Simulation summary

At the r2SCAN+rVV10 level, a film of hexagonal Ti(0001) on rocksaline MgMoN2(0001) shows a minimum interfacial distance of 3.04 angstrom and an interfacial dipole energy of 1.24 eV. According to r2SCAN+rVV10, a film of tetragonal NbP(001) on hexagonal Zr(0001), coincidence cell 4 has a minimum interfacial distance of 2.75 angstrom. At the r2SCAN+rVV10 level, a film of pyrite-type CuS2(100) on cubic BaZrO3(100) shows a minimum interfacial distance of 2.83 angstrom and an interfacial dipole energy of 0.0815 eV. At the r2SCAN+rVV10 level, I41/amd YSi2(101) on R-3m Bi2GeTe4(0001) shows a minimum interfacial distance of 2.87 angstrom and an interfacial dipole energy of -0.739 eV. According to r2SCAN+rVV10, I41md NbP(103) on P63mc CdSe(10-10) has a minimum interfacial distance of 2.46 angstrom and an interfacial dipole energy of 0.04 eV. According to r2SCAN+rVV10, a film of orthorhombic Si2N2O(100) on tetragonal Ca3BN3(110), coincidence cell 2 has a minimum interfacial distance of 1.67 angstrom. At the r2SCAN+rVV10 level, a film of bcc Ta(100) on cubic antiperovskite Ca3PN(100), coincidence cell 2 shows a minimum interfacial distance of 1.90 angstrom and an interfacial dipole energy of 1.67 eV. At the r2SCAN+rVV10 level, a film of 1T'-MoTe2(001) on orthorhombic AlGaN2(010) [wurtzite (10-10)] shows a minimum interfacial distance of 3.07 angstrom and an interfacial dipole energy of -0.284 eV. According to r2SCAN+rVV10, a film of cubic YPd3(111) on hexagonal BN(0001) has a minimum interfacial distance of 2.93 angstrom and an interfacial dipole energy of 1.13 eV. According to r2SCAN+rVV10, a film of tetragonal CoSn2(101) on rhombohedral MgCN2(01-12) has a minimum interfacial distance of 2.80 angstrom and an interfacial dipole energy of 0.36 eV. According to r2SCAN+rVV10, Fm-3m Al(111) on I4/mmm Ba2HfS4(001) has a minimum interfacial distance of 2.36 angstrom and an interfacial dipole energy of 1.35 eV. At the r2SCAN+rVV10 level, a film of tetragonal MoO2(100) on orthorhombic BaTiO3(100) shows a minimum interfacial distance of 2.82 angstrom and an interfacial dipole energy of 2.95 eV.